DFT results

A phosphorus antisite on the sulfur site in rhombohedral CuGePS [R3m] was studied in r²SCAN with HSE06 band edges, where its transition level above valence band (0/-1) equals 0.13 eV and its transition level below conduction band (0/-1) equals 0.51 eV.